DFT results

## AgAlTeS [Cc]
r²SCAN results
band gap E_g neglecting spin-orbit coupling (r2SCAN): 1.98 eV

## orthorhombic ScPtZn₂ [Pmmn]
r²SCAN results
total DOS at the Fermi energy calculated with SOC: 0.38 per eV per atom
atomisation energy per atom including spin-orbit effects: 3.77 eV atom⁻¹

## rhombohedral Mg₂InUS₆ [R3]
HSE results
calculated direct gap E_g^dir: 2.44 eV

## orthorhombic RbGeBr₃ [Pna2₁]
r2SCAN+rVV10 results
rms atomic displacement of rubidium per Cartesian direction at 298 K: 0.212 Å
rms atomic displacement of germanium per Cartesian direction at 298 K: 0.158 Å
rms atomic displacement of bromine per Cartesian direction at 298 K: 0.201 Å

## orthorhombic BaCuCrSe₃ [Cmcm]
r²SCAN results
spontaneous magnetization: 0.26 T
electron spin polarisation at ε_F: 80 %

## stannite Cu₂HgSnSe₄ [I4̄2m], +2% biaxial strain in (001), no Poisson relaxation
r²SCAN results
reflectance at 589 nm: 27.94 %
index of refraction at 589 nm: 2.719
k at 589 nm: 1.123
index of refraction at 193 nm: 2.073
k at 193 nm: 1.719

## monoclinic Nd₂PdPtO₅ [P2/m], temperature: 300
Boltzmann equation in PET-OMat, on a structure that the potential relaxed and DFT didn't results
ratio of coherences' conductivity κ_C to total lattice thermal conductivity at 300 K (Boltzmann equation, machine-learned force field): 4.99 %
4-phonon scattering normalised by total scattering for heat-transporting modes at 300 K (phonon Boltzmann equation, MLFF): 6.1 %
thermal-conductivity-weighted median phonon mean free path at 300 K from the BTE with a machine-learning interatomic potential: 38.1 nm
κ_L along a at 300 K (MLIP, BTE): 4.89 W/m-K
lattice thermal conductivity along the b axis at 300 K from the Boltzmann transport equation with a machine-learning potential: 6.83 W/m-K
lattice thermal conductivity κ_L in the c direction at 300 K from the phonon BTE with a machine learning interatomic potential: 5.37 W/m-K

## monoclinic InSbS [Cm], temperature: 300 K
r2SCAN+rVV10 results
Λ_median of heat-carrying phonons: 63 nm
median speed of heat-carrying phonons: 1.8 km/s
median lifetime of heat-carrying phonons: 34 ps

## monoclinic ordered Pt₃Si₀.₅Ge₁.₅ [C2/m], uniaxial strain ε = -0.8% along [100]
r²SCAN results
lowest zone-centre optic mode frequency (negative when imaginary): 43.06 cm^-1

## monoclinic Co₃Pa(BO₃)₄ [C2]
r2SCAN+U shifted to the HSE06 gap results
refractive index at 589 nm nearly normal to the bc plane: 2.12
refractive index n_b at 589 nm: 2.27
refractive index at 589 nm at 3° to the c axis: 2.69

## tetragonal Mg₂SiO₄ [I4̄2d], at 3 gigapascals
HSE06+BSE results
E_B of the lowest-lying direct exciton: 0.798 eV
index of refraction n at a wavelength of 589 nm accounting for electron-hole attraction: 1.718
experimental value: Mg2SiO4 (forsterite) at ambient pressure: refractive index = 1.67 (at 589 nm, single value for birefringent crystal)

## rhombohedral CdGa₄Bi₄O [R3m]
HISS results
calculated E_gap: 0.00 eV